DFT results

* SrAg2PbCl6 (space group R-3): GW (G₀W₀@PBE) calculated Eg^dir 5.040 eV
* Au₂Tl₂I₃Br₅ (space group P1), (001) biaxial strain, ε = +3%: r2SCAN calculated bandgap 0.64 eV
* In7Ga2Sn2 (space group C2/m): r2SCAN interband part of Im ε(ω) at a photon energy of 0.5 eV 211, interband part of Im ε(ω) at a photon energy of 0.75 eV 136, interband part of Im ε(ω) at a photon energy of 1 eV 81, interband part of Im ε(ω) at a photon energy of 1.25 eV 52, interband part of Im ε(ω) at a photon energy of 1.5 eV 35, interband part of Im ε(ω) at a photon energy of 2 eV 18
* WSeS (space group P6̄m2): HSE06+SOC intrinsic Seebeck coefficient along the a axis at 600 K -226 μV/K, intrinsic Seebeck coefficient along the a axis at 900 K -179 μV/K